compound & symmetry & system & experiment & method & result \\
\hline
trigonal CaCePt₂As₂ & P3̄m1 & - & - & DFT (r2SCAN) & energy above hull 0.0 meV/atom; cohesive energy 5.14 eV/atom; states at Fermi level 0.74 per eV per atom; unenhanced Sommerfeld coefficient 10.50 mJ/(mol K²); density 9.26 g/cm³; formation energy with spin-orbit coupling -1.260 eV/atom \\
rhombohedral V₂WMo₂ & R3̄m & (101̄1)-oriented surface, thickness t = 3.6 Å & - & PBEsol+DMFT & electronic heat capacity coefficient γ 29.230 mJ/(mol K²) \\
tetragonal MgMn₄S₅ & I4/mmm & - & - & r2SCAN, quasi-harmonic to first order, at constant pressure, with the electrons' part, if any & heat capacity at constant pressure at 300 K by r2SCAN 238 J/(mol K) \\
tetragonal Ca₈InN₄ & I4/m & - & - & DFT (r2SCAN) & energy above hull 31 meV/atom; cohesive energy 3.80 eV/atom; states at Fermi level 0.21 per eV per atom; unenhanced Sommerfeld coefficient 6.6 mJ/(mol K²); density 2.92 g/cm³ \\
orthorhombic Ga2Se3 & Imm2 & - & Ga2Se3 (phase not stated): standard entropy = 184 J/(mol K) (298 K, emf cell) & r2SCAN+rVV10 & vibrational entropy (50 K) 24.5 J/(mol K); vibrational entropy (100 K) 67.0 J/(mol K); vibrational entropy (200 K) 134.0 J/(mol K); vibrational entropy (298 K) 179.5 J/(mol K); vibrational entropy (600 K) 263.5 J/(mol K); vibrational entropy (1000 K) 327.0 J/(mol K) \\
tetragonal Rb₂PuO₅ & P4/mmm & - & - & DFT (r2SCAN) & energy above hull 84 meV/atom; cohesive energy 4.44 eV/atom; states at Fermi level 0.41 per eV per atom; unenhanced Sommerfeld coefficient 7.68 mJ/(mol K²); density 4.89 g/cm³; formation energy with spin-orbit coupling -2.177 eV/atom \\
monoclinic SrSb₂O₄ & C2/m & - & - & r2SCAN+rVV10 & vibrational entropy (50 K) 20.3 J/(mol K); vibrational entropy (100 K) 58.1 J/(mol K); vibrational entropy (200 K) 126.0 J/(mol K); vibrational entropy (298 K) 179.2 J/(mol K); vibrational entropy (600 K) 287.7 J/(mol K); vibrational entropy (1000 K) 373.8 J/(mol K) \\
cubic KLiTlFeF₆ & F4̄3m & - & - & r2SCAN, quasi-harmonic to first order, at constant pressure, with the electrons' part, if any & heat capacity at constant pressure at 300 K by r2SCAN 239 J/(mol K) \\